DFT results

When trigonal SrMg<sub>2</sub>SbBi (space group P3m1) is calculated with DFT (r2SCAN), the lowest q = 0 optical phonon frequency ν<sub>opt</sub> (minus sign if imaginary) is 65.90 cm-1, the lattice thermal conductivity (κ<sub>xx</sub> + κ<sub>yy</sub> + κ<sub>zz</sub>)/3 at 300 K is 4.702 W/mK, the κ<sub>L</sub> perpendicular to c at 300 K is 5.079 W/mK, the c-axis κ<sub>lat</sub> at 300 K is 3.949 W/mK and the isotropic average of the lattice thermal conductivity tensor at 300 K in the absence of isotopic disorder is 4.754 W/mK.
We ran DFT-PBEsol on Y2Cu2S5 (space group P42/m) and found that its lowest q = 0 optical phonon frequency ν<sub>opt</sub> (minus sign if imaginary) is 37.27 cm-1.
We ran hybrid DFT (HSE06) on ScMnAsO (space group P4/nmm) (-0.5% biaxial strain in the (001) plane) (remark: doubtful) and found that its lowest q = 0 optical phonon frequency ν<sub>opt</sub> (minus sign if imaginary) is 27.98 cm-1.
We ran DFT (LDA) on rhombohedral TlO<sub>3</sub>Cl (space group R3m) and found that its lowest q = 0 optical phonon frequency ν<sub>opt</sub> (minus sign if imaginary) is 67.17 cm-1, its orientationally averaged electronic relative permittivity ε<sub>r</sub>,∞ is 3.734, its static refractive index n(0) averaged over directions is 1.933 and its extraordinary minus ordinary refractive index is -0.151.
When monoclinic BeZn<sub>3</sub>S<sub>2</sub>Se<sub>2</sub> (space group Pm) is calculated with DFT-PBEsol, the lowest q = 0 optical phonon frequency ν<sub>opt</sub> (minus sign if imaginary) is 53.15 cm-1, the orientationally averaged electronic relative permittivity ε<sub>r</sub>,∞ is 6.439 and the static refractive index n(0) averaged over directions is 2.538.
When orthorhombic MoCo<sub>2</sub> (space group Cmcm) (at 5 gigapascals) is calculated with DFT-PBEsol, the lowest q = 0 optical phonon frequency ν<sub>opt</sub> (minus sign if imaginary) is 131.1 cm-1.
When orthorhombic Ta<sub>2</sub>Co<sub>3</sub>Al (space group Cmmm) is calculated with MACE-MPA-0 (machine-learned potential), the lowest q = 0 optical phonon frequency ν<sub>opt</sub> (minus sign if imaginary) is 51.94 cm-1.
We ran DFT (r2SCAN) on tetragonal ordered Cd<sub>0.5</sub>Hg<sub>0.5</sub>S (space group I-42d) ((100) plane strained biaxially by +1.5%) and found that its lowest q = 0 optical phonon frequency ν<sub>opt</sub> (minus sign if imaginary) is 28.31 cm-1.
We ran DFT (r2SCAN) on monoclinic Hg<sub>2</sub>Zn<sub>2</sub>Se<sub>3</sub>Te (space group Cm) ((001) plane strained biaxially by +2.4%) and found that its lowest q = 0 optical phonon frequency ν<sub>opt</sub> (minus sign if imaginary) is 24.10 cm-1.
We ran DFT-PBEsol on orthorhombic PbTi<sub>2</sub>O<sub>5</sub> (space group Pmmn) (at 1.5 gigapascals) and found that its lowest q = 0 optical phonon frequency ν<sub>opt</sub> (minus sign if imaginary) is 44.51 cm-1, its orientationally averaged electronic relative permittivity ε<sub>r</sub>,∞ is 5.573 and its static refractive index n(0) averaged over directions is 2.361.
When orthorhombic Ti<sub>2</sub>Rh<sub>2</sub>Co<sub>3</sub>Ni (space group Fmmm) (+2.4% axial strain in the [001] direction) is calculated with DFT-PBEsol, the lowest q = 0 optical phonon frequency ν<sub>opt</sub> (minus sign if imaginary) is 102.0 cm-1.
When LaSbS2F2 (space group Pmn21) is calculated with DFT-PBEsol, the lowest q = 0 optical phonon frequency ν<sub>opt</sub> (minus sign if imaginary) is -42.71 cm-1, the orientationally averaged electronic relative permittivity ε<sub>r</sub>,∞ is 7.058 and the static refractive index n(0) averaged over directions is 2.657.
We ran DFT-PBEsol on hexagonal silver(I) fluoride (space group P6<sub>3</sub>/mmc) and found that its lowest q = 0 optical phonon frequency ν<sub>opt</sub> (minus sign if imaginary) is 49.84 cm-1.
When monoclinic Al<sub>2</sub>Se<sub>2</sub>S (space group Cm) (same cell size and shape as Ga<sub>2</sub>Se<sub>2</sub>S) is calculated with r²SCAN+D3(BJ), the lowest q = 0 optical phonon frequency ν<sub>opt</sub> (minus sign if imaginary) is 55.25 cm-1.
When ZrZn2Si (space group P4/mmm) is calculated with hybrid DFT (HSE06), the lowest q = 0 optical phonon frequency ν<sub>opt</sub> (minus sign if imaginary) is 126.1 cm-1.
We ran SevenNet-0 (machine-learned potential) on BaMnAs (space group P4/nmm) (remark: doubtful: it relaxed to a cell whose proportions differ from the given one's by over 8%) and found that its lowest q = 0 optical phonon frequency ν<sub>opt</sub> (minus sign if imaginary) is 38.94 cm-1.
We ran PET-MAD-S 1.6 (machine-learned potential) on rhombohedral CsNaSn<sub>2</sub>Cl<sub>6</sub> (space group R3) and found that its lowest q = 0 optical phonon frequency ν<sub>opt</sub> (minus sign if imaginary) is 39.17 cm-1.
When an isolated sheet of indium(I) oxide is calculated with CHGNet 0.3.0+D3(BJ) (machine-learned potential), the lowest q = 0 optical phonon frequency ν<sub>opt</sub> (minus sign if imaginary) is -222.9 cm-1.
We ran DFT (r2SCAN) on monoclinic In<sub>6</sub>AsPS<sub>4</sub> (space group C2/m) and found that its lowest q = 0 optical phonon frequency ν<sub>opt</sub> (minus sign if imaginary) is 59.06 cm-1.
When Zn4NiAuGa2 (space group P4/mmm) is calculated with SevenNet-l3i5 (machine-learned potential), the lowest q = 0 optical phonon frequency ν<sub>opt</sub> (minus sign if imaginary) is -54.96 cm-1.
We ran PET-OMat-S (machine-learned potential) on CuCdSn2Sb4 (space group I-4) and found that its lowest q = 0 optical phonon frequency ν<sub>opt</sub> (minus sign if imaginary) is 35.34 cm-1.
When trigonal ordered Si<sub>0.5</sub>Ge<sub>0.5</sub> (space group P3m1) (at 1.5 gigapascals) is calculated with B3LYP, the lowest q = 0 optical phonon frequency ν<sub>opt</sub> (minus sign if imaginary) is 64.05 cm-1.
When tetragonal ZrNbMo (space group I4mm) is calculated with MACE-MPA-0 (machine-learned potential), the lowest q = 0 optical phonon frequency ν<sub>opt</sub> (minus sign if imaginary) is 127.8 cm-1.
When Au3Cu5 (space group Cmmm) (-1.2% biaxial strain in the (001) plane) is calculated with EAM (force field), the lowest q = 0 optical phonon frequency ν<sub>opt</sub> (minus sign if imaginary) is 60.19 cm-1.
When trigonal lithium fluorosilicate (space group P-31m) is calculated with DFT (r2SCAN), the lowest q = 0 optical phonon frequency ν<sub>opt</sub> (minus sign if imaginary) is 165.1 cm-1, the orientationally averaged electronic relative permittivity ε<sub>r</sub>,∞ is 2.000, the static refractive index n(0) averaged over directions is 1.414 and the extraordinary minus ordinary refractive index is 0.001.
When tetragonal ordered Hf<sub>0.5</sub>Zr<sub>1.5</sub>Cu (space group P4mm) is calculated with hybrid DFT (HSE06), the lowest q = 0 optical phonon frequency ν<sub>opt</sub> (minus sign if imaginary) is 67.64 cm-1.
We ran DFT-PBEsol on MgZrAg (space group P4/nmm) and found that its lowest q = 0 optical phonon frequency ν<sub>opt</sub> (minus sign if imaginary) is 79.76 cm-1.
We ran DFT (r2SCAN) on orthorhombic HfSeH<sub>2</sub> (space group Pmn2<sub>1</sub>) (+2% [100] uniaxial strain, lateral dimensions fixed) and found that its lowest q = 0 optical phonon frequency ν<sub>opt</sub> (minus sign if imaginary) is 54.73 cm-1.
When trigonal TaTi<sub>3</sub>S<sub>4</sub>Se<sub>4</sub> (space group P3m1) is calculated with GFN1-xTB (tight binding) (remark: doubtful: it relaxed to a cell whose proportions differ from the given one's by over 8%), the lowest q = 0 optical phonon frequency ν<sub>opt</sub> (minus sign if imaginary) is -33.12 cm-1.
When monoclinic Cs<sub>3</sub>KLi<sub>2</sub>P<sub>2</sub> (space group Pm) (shear strain of +1.12% between the [001] and [010] directions) is calculated with DFT (r2SCAN), the lowest q = 0 optical phonon frequency ν<sub>opt</sub> (minus sign if imaginary) is 38.02 cm-1, the orientationally averaged electronic relative permittivity ε<sub>r</sub>,∞ is 5.471 and the static refractive index n(0) averaged over directions is 2.339.
We ran rVV10 on 4H-tin(IV) sulfide (space group P6<sub>3</sub>mc) (shear strain of +0.75% between the [1-100] and [11-20] directions) and found that its lowest q = 0 optical phonon frequency ν<sub>opt</sub> (minus sign if imaginary) is 28.30 cm-1.
When SrSc2HfO6 (space group R-3) is calculated with DFT (r2SCAN), the lowest q = 0 optical phonon frequency ν<sub>opt</sub> (minus sign if imaginary) is 108.0 cm-1, the orientationally averaged electronic relative permittivity ε<sub>r</sub>,∞ is 3.493, the static refractive index n(0) averaged over directions is 1.869 and the extraordinary minus ordinary refractive index is -0.259.